{"compound": "TaNb2Au", "space_group": "Cmmm", "method": "r2SCAN", "DOS at EF [per eV per atom]": 0.66}
{"compound": "LaZnSn", "space_group": "P63/mmc", "method": "r2SCAN", "plasma frequency [eV]": 3.38, "Fermi-surface rms average of vF [×10⁵ m/s]": 4.22, "λ × ρ0 [×10⁻¹⁶ Ω m²]": 19.2, "lowest free-carrier plasma energy [eV]": 2.83, "maximum plasma energy ħω_p [eV]": 3.63, "ρλ product along the best axis [×10⁻¹⁶ Ω m²]": 17.4}